DFT results

PbGa2Br8 (space group C2/m, No. 12) | r2SCAN shifted to the HSE06 gap + spin-orbit coupling | long-wavelength limit of the optical refractive index n_∞ 1.94 | ε_∞ 3.75 | real refractive index (589 nm) 2.00 | static electronic birefringence 0.107 | birefringence (λ = 589 nm) 0.125 | Abbe number (ν_d) 18
InCu7O4 (space group C2/m, No. 12), nitrogen incorporated on the oxygen sublattice (3-fold site), 25% N | DFT-r2SCAN | a 6.696 Å | lattice parameter b 5.727 Å | unit-cell parameter c 8.688 Å | average nearest-neighbor distance at the 3-coordinate dopant site 1.819 Å | volume change per atom -3.934 %